Within r2SCAN, Ba2 Hg1 Ni1 in No. 160 is found to have a density of states within about 0.2 eV of the Fermi level of 0.852 states/eV per atom and a mean Fermi velocity of 3.063 10⁵ m/s.

orthorhombic dimolybdenum carbide (temperature: 300 K) was studied in r2SCAN (remark: metallic, and in good metals electrons carry most of the heat; the lattice part leaves out scattering by electrons, so may be too high), where its electronic thermal conductivity by Wiedemann Franz at 300 K equals 22 W/(m K), its lattice thermal conductivity equals 21 W/(m K), its isotopically pure lattice thermal conductivity equals 31 W/(m K), its lattice thermal conductivity in 100 nm grains equals 12 W/(m K), its lattice thermal diffusivity equals 8.1 mm²/s, its isochoric heat capacity equals 2.62 MJ/(m³ K) and its heat capacity weighted anharmonic linewidth percent of frequency equals 0.14. Measurements on Mo2C (hexagonal, P63/mmc) find a thermal conductivity of 31.8 W/(m K).

Within PBEsol, manganese tantalate in No. 12 (same cell size and shape as MnV2O6) is found to have a magnetic moment of 0.56 μB per atom.

chalcopyrite silver indium sulfide (-1.5% [110] uniaxial strain) was studied in r2SCAN, where its electron effective mass equals 0.13 electron masses.

Br1 Sc1 Te1 in No. 12 was studied in rVV10, where its hole mass (harmonic mean over directions) equals 0.518 m_e.

Within r2SCAN, Ba2MgSi2O7 in C2/c (at 600 K) is found to have a lattice thermal conductivity within one 100 nm grain (a) of 2.2 W/(m K), a lattice thermal conductivity within one 100 nm grain (b) of 1.1 W/(m K) and a lattice thermal conductivity within one 100 nm grain (c) of 2.4 W/(m K).

Within r2SCAN, scandium oxysulfide in No. 164 is found to have a quadrupole coupling size (O) of 1.18 MHz, a highest NQR line (O) of 0.354 MHz, a field gradient Vzz (S) of 2.28 ×10²¹ V/m², a field gradient's asymmetry (S) of 0.00, a quadrupole coupling size (S) of 3.82 MHz and a highest NQR line (S) of 1.91 MHz.

half-Heusler NbRhSn was studied in r2SCAN, where its largest longitudinal e equals 1.00 C/m², its largest longitudinal d equals 6.8 pC/N, its largest shear d equals 11.8 pC/N, its size of hydrostatic d equals 0.0 pC/N, its largest longitudinal g equals 23.6 mV m/N and its largest thickness coupling k2 equals 1.3 %.

Within r2SCAN+U+rVV10, C6H10CoO6 in No. 15 is found to have a nearest neighbours (H–O) of 0.99 Å, a nearest neighbours (H–C) of 1.08 Å, a nearest neighbours (C–O) of 1.26 Å and a nearest neighbours (Co–O) of 2.06 Å.

Within r2SCAN+rVV10, Zn(0001) on TaO2(110), fit 2 is found to have a work of separation of 0.817 J/m², a shortest distance across of 2.17 Å and a contact potential of 0.0587 eV.

Within HLE17, Al2 Bi1 P1 in No. 122 (+3% strain along the [001] axis, no transverse cell relaxation) is found to have a calculated band gap of 1.17 eV.

Within HSE06, C10H6Cu3N16O4 in No. 14 is found to have a calculated least direct gap of 2.92 eV.

NbMo2BC in Cmcm (partner: GaN(10-10), face: (0 1 0)) was studied in r2SCAN+rVV10, where its work of adhesion to GaN(10−10) by r2SCAN+rVV10 equals 3.05 J/m², its wetting ratio with GaN(10−10) by r2SCAN+rVV10 equals 0.41 and its energy of the interface with GaN(10−10) by r2SCAN+rVV10 equals 2.76 J/m².

Within r2SCAN+U, Ag5 Cl8 Cr1 in No. 65 is found to have an energy above hull of 14 meV/atom and a density of 4.40 g/cm³.

Within r2SCAN, Mg14NbSn in Amm2 is found to have an electrons outside the atoms per formula unit of 0.99.

Pb3 Se1 Zr5 in No. 193 was studied in r2SCAN, where its nearest neighbours (Zr–Se) equals 2.74 Å, its nearest neighbours (Zr–Pb) equals 3.00 Å and its nearest neighbours (Zr–Zr) equals 3.06 Å.

HfZrO in P21/c was studied in r2SCAN, where its formation energy equals -1.92 eV per atom.

Bi2 Se5 Sr2 in No. 164 was studied in r2SCAN+rVV10, where its rms displacement at 298 K (Sr, c) equals 0.103 Å, its rms displacement at 298 K (Sr, perpendicular to c) equals 0.093 Å, its rms displacement at 298 K (Bi, c) equals 0.123 Å, its rms displacement at 298 K (Bi, perpendicular to c) equals 0.111 Å, its rms displacement at 298 K (Se, c) equals 0.107 Å and its rms displacement at 298 K (Se, perpendicular to c) equals 0.099 Å.

Within r2SCAN+rVV10, monolayer MoTe2 contacted by Bi(0001) is found to have a unrelaxed work of separation of 0.302 J/m², a spacing of 3.43 Å, a work function of the contact of 4.22 eV and a change of vacuum level on adding the sheet of -0.195 eV.

Ag1 Ga1 Y1 in No. 12 was studied in r2SCAN, where its electrons per atom (filled shells, Y 4d) equals 2.0, its band centre from the Fermi level (filled shells, Y 4d) equals -2.14 eV, its electrons per atom (filled shells, Ag 4d) equals 9.7, its band centre from the Fermi level (filled shells, Ag 4d) equals -5.24 eV, its electrons per atom (filled shells, Ga 4s) equals 1.2 and its band centre from the Fermi level (filled shells, Ga 4s) equals -6.59 eV.

Al2 C2 Mo1 W3 in No. 156 was studied in HSE06 (remark: doubtful: it includes the strain energy of another functional's geometry), where its formation energy equals -0.03 eV per atom.

Within PET-OMat-S (machine-learned potential), Fe2 Ni5 Pd5 in No. 47 (superlattice period 1 + 1) is found to have a formation energy of -0.04 eV per atom.

Within r2SCAN, a Pd3Y gate on HfO2 (remark: a learned potential made the glass; this method failed a lab check: effective work function on HfO₂) is found to have an effective work function of 3.876 eV.

In1 Nb2 Sn1 V4 in No. 123 was studied in PBEsol, where its shear modulus equals 53 GPa and its Young's modulus equals 142 GPa.